Computed values

Calculations on Mo5GeB2 (I4/mcm) with the RPA on the rivals' mixture (on r²SCAN's orbitals) yield an energy above the mixture of competing phases (RPA) of 14 meV atom⁻¹.